PBEsol on HSE06 bands with spin–orbit coupling predicts that B1 barium telluride (+1% biaxial strain in the (001) plane) has an electron mobility at 300 K (mean over directions) of 52.62 cm²/(V s), an electron mobility at 300 K (in the strained plane, on average) of 51.84 cm²/(V s) and an electron mobility at 300 K (normal to the strained plane) of 54.17 cm²/(V s).